Calculated properties

r2SCAN+rVV10 gives HgWI6 (P42/mcm) a magnetic moment of 0.37 μB/formula unit.